Computed values

We ran DFT-PBEsol on Mn3WB8 (Fmmm) (remark: another spin order may be lower) and found that its net moment is 5.90 μB/formula unit.
When Al3VO6 (P1, triclinic) is calculated with r2SCAN+U, the net moment is 0.00 μB/formula unit.
We ran DFT-PBEsol on Co3Pt4Cu (P4/mmm, tetragonal) and found that its net moment is 7.02 μB/formula unit.
We ran DFT-PBEsol on CaGdCuO4 (I4mm, tetragonal) (remark: another spin order may be lower) and found that its net moment is 6.99 μB/formula unit.